Computed values

[MACE-MPA-0 (machine-learned potential)] YGeNO2 in No. 24: Hill shear modulus = 64.39 GPa, E_VRH = 172.0 GPa, VRH Poisson's ratio = 0.336, speed of sound (longitudinal, polycrystalline) = 6.551 km/s, transverse acoustic velocity vT in polycrystalline form = 3.257 km/s, θD^el = 484.1 K
[r2SCAN meta-GGA] CeRhSn2 in No. 63: electron occupation of the 5s subshell per tin atom = 1.3, centroid of the occupied Sn 5s PDOS (EF = 0) = -7.60 eV, electron occupation of the 5p subshell per tin atom = 2.6, centroid of the occupied Sn 5p PDOS (EF = 0) = -2.74 eV
[r2SCAN meta-GGA] Cu2ZrF8 in No. 23, (011)-oriented surface, top layer F, then CuF: surface energy per unit area = 0.54 J/m^2
[r2SCAN meta-GGA] Sc4SbN3 in No. 194: optical absorption per unit volume of a small spherical particle in water between 400 and 700 nm = 28 μm²/μm³, optical absorption per unit volume of a small spherical particle in water between 700 and 1350 nm = 6.7 μm²/μm³
[r2SCAN and r2SCAN+rVV10] ScSiSe3 in No. 148: static dielectric constant = 11.7
[r2SCAN meta-GGA] BiAm3O3 in No. 12: magnitude of the Bi spin magnetic moment with spin-orbit coupling = 0.18 μ_B, total spin moment M_spin with spin–orbit coupling (SOC) = 18.08 μB per formula unit
[r2SCAN meta-GGA] YAg2In in No. 225, neutral vacancy on the silver sublattice (VAg), Ag-rich: defect formation enthalpy ΔHf = 0.44 eV
[r2SCAN meta-GGA] Sc4Ge2C in No. 139: maximum ρλ over the transport axes = 136 ×10⁻¹⁶ Ω m²